DFT results

At the hybrid DFT (HSE06) level, MgHgZn3S5 (Imm2) shows a cell volume V of 432.0 Å³ and a number of atoms in the cell of 20. At the MS-PBEl level, tetragonal WO3 (#129) shows a cell volume V of 114.2 Å³ and a number of formula units Z of 2.